First-principles data

Formula & Symmetry & System & Method & Remark & Result & observed \\
\hline
Fe-Mn compound Fe2Mn & Cmcm & - & PET-OMat-S (machine-learned potential) & - & formation enthalpy 0.04 eV per atom & - \\
Y-Co-Sn compound YCo4Sn & Cmmm & - & GGA-PBEsol & - & computed VBM–CBM gap 0.00 eV & - \\
InGaAl2P4 (indium gallium aluminum phosphide) & P-4m2 & neutral vacant aluminum site (site 1 of 3), 32 atoms per supercell, pure elements as reference & HSE & doubtful: it includes the strain energy of another functional's geometry & formation energy E_f 5.86 eV & - \\
InCr4CoSe8 (indium chromium cobalt selenide) & I-4m2 & phosphorus replacing selenium (next to 3 Cr and 1 In), substitution level 1/16 & GGA-PBEsol & - & lattice parameter along the a axis 7.344 Å; c-axis lattice parameter 10.40 Å; mean dopant–neighbour distance over the 4 closest atoms 2.399 Å; volume change per atom -1.395 % & - \\
YB6 (yttrium boride) & Pm-3m & (110) face, 8.6 Å slab & HSE & - & work function φ 5.28 eV & YB6 (Pm-3m): work function = 2.22 eV (Richardson work function, thermionic emission) \\
Ca2LaUO6 & Pc & - & r2SCAN+U & - & valence-band separation Ev1 − Ev2 within the VBM spin channel 0.00 eV; energy separation between the spin-up and spin-down valence-band maxima 1.38 eV & - \\
Fe-Co-In compound FeCo4In5 & P4/mmm & ε_[110] = +1.6%, uniaxial & PBEsol+DMFT & - & largest paramagnetic-state d-shell local moment at long times 1.745 μ_B; largest instantaneous d-electron local moment 2.255 μ_B; mass enhancement m*/m 2.572 & - \\
ordered Hg0.75Cd0.25S & Pmn21 & fluorine replacing sulfur, Wyckoff position 2a (0, 0.83, 0.13) & HSE & - & E(+1/0) - E_VBM 0.89 eV; E_CBM - E(+1/0) 0.00 eV & - \\
Ba3NiRuIrO9 & P-3m1 & - & r²SCAN & - & crystallographic density Dx 7.44 g/cc; E_hull (compound itself excluded from the hull) 12 meV/atom; cohesive energy 5.29 eV per atom; density of states at the Fermi energy 0.33 per eV per atom & - \\
K2SnS4 (potassium tin sulfide) & C2/m & - & r2SCAN+rVV10 & - & dNN(S–S) 2.09 Å; closest Sn–S contact distance 2.32 Å; closest K–S contact distance 3.15 Å & - \\
Y-Ir-Pd-Ga compound Y2Ir3PdGa4 & P-4m2 & - & r²SCAN & - & 4d orbital population per Y atom (occupied states) 1.8; mean energy of the filled yttrium 4d states measured from the Fermi level -2.94 eV; 5d orbital population per Ir atom (occupied states) 8.1; mean energy of the filled iridium 5d states measured from the Fermi level -2.75 eV; 4d orbital population per Pd atom (occupied states) 9.2; mean energy of the filled palladium 4d states measured from the Fermi level -3.72 eV & - \\
Ag8GaAl4 & Amm2 & - & r²SCAN & - & shear modulus G 35.8 GPa; elastic modulus 96.3 GPa; Poisson's ratio 0.34; crystallographic density Dx 7.96 g/cc; bulk modulus under hydrostatic loading 102 GPa; universal elastic anisotropy index 0.14 & - \\
Ni(001) on top of TiO2-terminated BaTiO3(001) & - & - & r2SCAN+rVV10 with HSE06 band edges & - & electron injection barrier 0.11 eV & - \\
Rb3Tm2PuS6 (rubidium thulium plutonium sulfide) & C2/m & - & r2SCAN+rVV10 & - & formation enthalpy -2.10 eV per atom & - \\
UFeSe3 & Cmcm & - & HSE & - & maximum local spin moment 2.032 μ_B & - \\
Na5MnI8 (sodium manganese iodide) & Cmmm & - & r2SCAN+U+rVV10 & - & electron mass parallel to the a-axis 2.7 m_e; effective electron mass in the c direction 5.4 m_e; me*[010] 24 m_e & - \\